Computed values

r2SCAN+rVV10 gives tetragonal intermetallic LaYAg2Bi4 (P4mm) a Drude plasma energy ħΩ_p of 4.43 eV, a Fermi velocity vF (rms) of 7.63 ×10⁵ m/s, a λ × ρ0 of 22.5 ×10⁻¹⁶ Ω m², a minimum plasma frequency of 2.39 eV, a ħω_p (max) of 5.16 eV and a ρ0λ along the best axis of 17.8 ×10⁻¹⁶ Ω m².
r2SCAN+SOC gives holes in Li2BeH4 (P21/c) a thermopower S with 1e+18 carriers/cm³ at 600 K of 751 μV/K, a thermopower S with 1e+19 carriers/cm³ at 600 K of 553 μV/K, a thermopower S with 1e+20 carriers/cm³ at 600 K of 356 μV/K and a thermopower S with 1e+21 carriers/cm³ at 600 K of 170 μV/K.